First-principles data

[r2SCAN with HSE06 band edges] CaCrO4 (space group I41/amd), As on Cr's site, in the growth that favours it most (remark: further charges may be stable): defect formation energy ΔHD,q (q = 0, EF = EV) = 1.50 eV, defect formation energy ΔHD,q (q = -1, EF = EV) = 3.39 eV
[r2SCAN+U+rVV10] Cu₂MoBr₆ (space group C2/m, No. 12): worst-axis resistivity scaling figure of merit ρ0 × λ = 114 ×10⁻¹⁶ Ω m², charge-current spin polarization Pj = -100 %
[DFT (r2SCAN)] ZrV₂Se₄ (space group Cm, No. 8): E_form = -1.3 eV/atom
[DFT (r2SCAN)] CaIrAl (space group Pbcm, No. 57): worst-axis resistivity scaling figure of merit ρ0 × λ = 55.9 ×10⁻¹⁶ Ω m²
[DFT (r2SCAN)] CaPd₂B (space group P6₂22, No. 180): Re εr at 633 nm wavelength = -7.6, imaginary part of the dielectric constant at a wavelength of 633 nm = 17
[r2SCAN with HSE06 band edges] largely disordered LuY on amorphous HfO2 (remark: a learned potential made the glass; doubtful): ΦBp = 4.573 eV
[r2SCAN+rVV10] CrGeOS (space group Imm2, No. 44): D(EF) = 0.37 per eV per atom
[DFT (r2SCAN)] Ca₂Pt₃Si (space group R3̄m, No. 166): volume per atom = 18 Å³/atom
[r2SCAN with HSE06 band edges] AgCuIn₂S₄ (space group I4̄2m, No. 121), indium-on-copper antisite defect (remark: further charges may be stable): (1+/2+) double donor level above the valence band = 1.02 eV, (1+/2+) double donor level below the conduction band = 0.06 eV, (0/1+) donor level above the valence band = 1.07 eV, (0/1+) donor level below the conduction band = 0.01 eV
[r2SCAN+rVV10] CrSb₂S₆ (space group C2/m, No. 12), at 600 K (remark: metallic, and in good metals electrons carry most of the heat; the lattice part leaves out scattering by electrons, so may be too high): lattice thermal conductivity along the a axis = 2.4 W/mK, LTC along the b-axis = 5.0 W/mK, phonon thermal conductivity parallel to c = 1.9 W/mK
[hybrid DFT (HSE06)] Li2GdIO6 (space group R-3): theoretical lowest direct bandgap = 5.00 eV, theoretical SOC-corrected band gap = 4.75 eV
[r2SCAN+rVV10] Sr₃SnCl₈ (space group I4/mmm, No. 139): electron effective mass = 1.10 m0